Computed values

Calculations on trigonal intermetallic FePd7Cu4 (P-3m1, #164) with r2SCAN with spin–orbit coupling yield a magnetocrystalline anisotropy constant of -0.36 MJ/m³ and a magnetocrystalline anisotropy energy of -0.37 meV per magnetic atom.